Simulation summary

Formula	Symmetry	System	Method	Mean lattice thermal conductivity in r2SCAN at 300 K [W/(m K)]	Lattice thermal conductivity in its worst direction at 300 K by the Boltzmann equation in r2SCAN [W/(m K)]	Ratio of the best direction's lattice thermal conductivity to the worst's at 300 K by the Boltzmann equation in r2SCAN	Mean width of the phonons, as a share of their frequency, at 300 K by the Boltzmann equation in r2SCAN [%]	Share of the lattice thermal conductivity that is tunnelling between modes at 300 K by the Boltzmann equation in r2SCAN [%]
Al20Fe7Ga4	No. 200	temperature: 300	Boltzmann equation in r2SCAN	1.54	1.54	1.00	3.84	40.59